Computed values

Compound, Functional, Volume of the conventional unit cell (2 atoms) [Å³], Volume per atom [Å³]
hcp zirconium, DFT (r2SCAN), 47.01, 23.50